{"compound": "CoIrAsO6", "space_group": "P-31c", "method": "r²SCAN+U", "mean Bader basin volume (Co) [Å³]": 9.4, "mean Bader basin volume (Ir) [Å³]": 11.4, "mean Bader basin volume (As) [Å³]": 6.0, "mean Bader basin volume (O) [Å³]": 11.1}
{"compound": "orthorhombic GaSiSr₂", "space_group": "Amm2", "method": "r2SCAN", "mean Bader basin volume (Sr) [Å³]": 22.2, "mean Bader basin volume (Ga) [Å³]": 35.2, "mean Bader basin volume (Si) [Å³]": 38.0}
{"compound": "monoclinic BaLaN₄Re", "space_group": "P2₁/m", "method": "r2SCAN", "mean Bader basin volume (Ba) [Å³]": 26.8, "mean Bader basin volume (La) [Å³]": 19.8, "mean Bader basin volume (Re) [Å³]": 12.3, "mean Bader basin volume (N) [Å³]": 18.3}
{"compound": "Li2CaPbF8", "space_group": "I-4", "method": "r2SCAN", "mean Bader basin volume (Li) [Å³]": 3.1, "mean Bader basin volume (Ca) [Å³]": 11.1, "mean Bader basin volume (Pb) [Å³]": 11.8, "mean Bader basin volume (F) [Å³]": 14.0}
{"compound": "tetragonal Ra₂Se₂Te", "space_group": "I4/mmm", "method": "r²SCAN+rVV10", "mean Bader basin volume (Ra) [Å³]": 32.1, "mean Bader basin volume (Te) [Å³]": 44.5, "mean Bader basin volume (Se) [Å³]": 36.7}
{"compound": "tetragonal Ag₆Ga₂La", "space_group": "P4/mmm", "method": "r2SCAN", "mean Bader basin volume (La) [Å³]": 23.3, "mean Bader basin volume (Ag) [Å³]": 19.0, "mean Bader basin volume (Ga) [Å³]": 18.7}
{"compound": "trigonal BaINiO₆", "space_group": "P312", "method": "r2SCAN", "mean Bader basin volume (Ba) [Å³]": 25.8, "mean Bader basin volume (Ni) [Å³]": 7.6, "mean Bader basin volume (I) [Å³]": 8.7, "mean Bader basin volume (O) [Å³]": 14.8}
{"compound": "triclinic C₁₄H₂₈CuN₂O₁₂S₂", "space_group": "P1̄", "method": "r²SCAN+rVV10", "mean Bader basin volume (N) [Å³]": 13.3, "mean Bader basin volume (H) [Å³]": 4.3, "mean Bader basin volume (Cu) [Å³]": 9.7, "mean Bader basin volume (C) [Å³]": 10.9, "mean Bader basin volume (O) [Å³]": 17.2, "mean Bader basin volume (S) [Å³]": 3.6}
{"compound": "Rb2TeO3", "space_group": "C2/m", "method": "r2SCAN", "mean Bader basin volume (Rb) [Å³]": 27.2, "mean Bader basin volume (Te) [Å³]": 26.3, "mean Bader basin volume (O) [Å³]": 19.9}
{"compound": "tetragonal CdGe₂Y₂", "space_group": "P4/mbm", "method": "r2SCAN", "mean Bader basin volume (Y) [Å³]": 16.7, "mean Bader basin volume (Cd) [Å³]": 26.1, "mean Bader basin volume (Ge) [Å³]": 26.1}
{"compound": "tetragonal Bi₃NSr₅", "space_group": "I4/mcm", "method": "r²SCAN+rVV10", "mean Bader basin volume (Sr) [Å³]": 22.1, "mean Bader basin volume (Bi) [Å³]": 55.6, "mean Bader basin volume (N) [Å³]": 23.6}
{"compound": "orthorhombic BaGa₃Ni₂", "space_group": "Cmcm", "method": "r2SCAN", "mean Bader basin volume (Ba) [Å³]": 24.9, "mean Bader basin volume (Ni) [Å³]": 14.8, "mean Bader basin volume (Ga) [Å³]": 17.2}